Computed values

| formula | symmetry | functional | unit cell volume [Å³] | number of atoms in the cell |
|---|---|---|---|---|
| orthorhombic Sn₃SeTe₂ | Immm | PET-OMat-S (machine-learned potential) | 373.5 | 12 |